Simulation summary

Sn3CoSc3Ge2 (space group P-62m) | DFT (PBEsol) | volume of the conventional unit cell (Z = 1) 172.8 Å³
AlRhHf4 (space group I422) | r2SCAN meta-GGA | cell volume V (12 atoms) 234.1 Å³ | volume per atom 19.51 Å³
SnAuAg2 (space group Pm) | MACE-MPA-0 (machine-learned potential) | unit cell volume 156.2 Å³ | number of atoms in the cell 8
Sr2SiO4 (space group Fddd) | r²SCAN+D3(BJ)-ATM | cell volume 838.1 Å³ | number of formula units Z 8
TiPtP2Cl2 (space group P2/m) | MACE-MPA-0 (machine-learned potential) | conventional cell volume 121.3 Å³ | number of atoms in the cell 6
Cu4BaO3 (space group I-4) | r2SCAN meta-GGA | unit-cell volume (Z = 2) 259.5 Å³
WOI4 (space group I4/m) | r²SCAN+rVV10 | volume of the unit cell 370.3 Å³ | number of atoms in the cell 12
Sc4NS (space group C2/m) | r2SCAN meta-GGA | unit cell volume 221.0 Å³ | number of formula units Z 2 | volume per atom 18.42 Å³
Ga4Pd (space group Ccce) | MACE-MPA-0 (machine-learned potential) | cell volume (Z = 4) 366.5 Å³
Pt8Ho (space group I4/mmm) | r2SCAN meta-GGA | conventional cell volume (18 atoms) 288.5 Å³ | volume per atom 16.03 Å³
anatase TiO2 (space group I41/amd) | DFT (PBEsol) | conventional cell volume 136.2 Å³ | number of atoms in the cell 12
Be2Rh (space group Fd-3m) | r2SCAN meta-GGA | volume of the unit cell (24 atoms) 229.4 Å³
SrB6 (space group Pm-3m) | r²SCAN+D4 | cell volume (Z = 1) 72.87 Å³
Al3InSe4 (space group P63mc) | MACE-MPA-0+D3(BJ) (machine-learned potential) | unit cell volume 413.5 Å³ | number of atoms in the cell 16
Ti2MnCl6 (space group C2/m) | r²SCAN+U+rVV10 | unit cell volume 412.9 Å³ | number of formula units Z 2 | volume per atom 22.94 Å³
SnMnNa2S4 (space group P2/m) | r²SCAN+rVV10 | unit cell volume 159.3 Å³ | number of atoms in the cell 8 | volume per atom 19.91 Å³